| compound | space group | theory | remark | total spin moment per formula unit [μB] |
|---|---|---|---|---|
| Gd-Cu-Ga compound GdCu4Ga | F-43m | HSE06 | another spin order may be lower | 7.01 |
| PrTiGe (praseodymium titanium germanide) | P4/nmm | PBEsol+SOC | other calculations of this phase find no net moment | 2.18 |
| Rb2Zn(N3)4 | Pca21 | r2SCAN | - | 0.00 |
| NaPdF5 (sodium palladium fluoride) | C2/c | r2SCAN | - | 0.00 |
| BaNiScSe3 | C2/m | r2SCAN | - | 0.00 |
| Cd4MnO5 (cadmium manganese oxide) | C2/m | r2SCAN | another spin order may be lower | 4.97 |
| Ti2CoAl | F-43m | r2SCAN | doubtful; another spin order may be lower | 2.01 |
| CdTe | Pnnm | HSE06+D3 | - | 0.00 |
| Mg2SbN3 | Cmcm | r²SCAN+rVV10 | - | 0.00 |
| BaCaFeF7 (barium calcium iron fluoride) | P21/c | r²SCAN+U | the magnetic order is undecided | 0.00 |
| InO (indium oxide) | I4/mmm | r²SCAN+rVV10 | - | 0.00 |
| RhO(OH) | Pmn21 | optB86b-vdW | - | 0.00 |
| Ca2Ru3O8 (calcium ruthenium oxide) | C2/m | PBEsol | other calculations of this phase find no net moment | 1.47 |
| TlGa3(BO3)4 | P2/c | r²SCAN+rVV10 | - | 0.00 |
| Cd2SiS4 | I-4 | r2SCAN | - | 0.00 |
| Ag2CrF8 | P21/c | r2SCAN | - | 0.00 |
| AgAl27Sn14Te14 | P1 | HSEsol | - | 0.00 |
| Ca-Hg-Pb compound CaHgPb | P63/mmc | r²SCAN+rVV10 | - | 0.00 |
| ZnMn2Te3 (zinc manganese telluride) | P-3m1 | PBEsol | - | 0.03 |
| Rb2TiNbSe6 (rubidium titanium niobium selenide) | Cm | r²SCAN+rVV10 | - | 0.00 |
| Yb3Fe5O12 | Ia-3d | r²SCAN+U | - | 2.0 |
| InGa3Te4 (indium gallium telluride) | R3m | r²SCAN+rVV10 | - | 0.00 |
| ZrCl4 (zirconium chloride) | P2/c | r²SCAN+rVV10 | - | 0.00 |
| Hf2GeN2S2 | R-3m | PBE | - | 0.00 |
| SnSe5 (tin selenide) | C2/m | HSE06 | - | 0.00 |
| MoNSeO7 | P-1 | r²SCAN+rVV10 | - | 0.00 |
| Sc3Rh4Al | R-3m | r2SCAN | - | 0.00 |
| Co-Bi compound Co3Bi | I4/mmm | WC | another spin order may be lower | 3.39 |
| YMnGe (yttrium manganese germanide) | Pnma | r2SCAN | - | 0.00 |
| Ba2ZrSnO6 (barium zirconium tin oxide) | Fm-3m | HSE06 | - | 0.00 |
| LiMgFeO3 (lithium magnesium iron oxide) | Imm2 | PBEsol | doubtful: it relaxed to a cell whose proportions differ from the given one's by over 8% | 0.00 |
| MgAl(HPO4)(PO4)·2H2O | P21 | r2SCAN | - | 0.00 |